At the r2SCAN level, RhPtBi2 in P-3m1 shows a DOS(E_F) (with SOC) of 0.54 per eV per atom.